Computed values

At the r²SCAN level, Ag3Y4Si [P4/mmm, no. 123] shows a volume of the unit cell of 186.1 Å³ and a number of formula units Z of 1.